formula, space group, method, result
PtNi3La2Si4, No. 115, HSE06, unit-cell volume (Z = 1) 164.0 Å³
cubic perovskite potassium magnesium hydride, -, PBE, cell volume 65.15 Å³; number of formula units Z 1
Cu4Sc2As5, No. 139, r2SCAN, unit cell volume (22 atoms) 361.7 Å³
In4CdSb4Se, No. 160, r²SCAN+rVV10, "cell volume V (hexagonal axes, 30 atoms) 1006 Å³"
SnAl2GeSb2Te8, No. 6, r²SCAN+rVV10, volume of the unit cell 424.3 Å³; number of formula units Z 1
Sn3PtIr2La3, No. 189, r2SCAN, cell volume (Z = 1) 209.5 Å³; volume per atom 23.28 Å³
NbAs2, C2/m, PET-MAD-S 1.6 (machine-learned potential), cell volume V 220.4 Å³; number of formula units Z 4
K2CsAs, No. 225, PET-OMAD-S (machine-learned potential), unit cell volume 549.7 Å³; number of atoms in the cell 16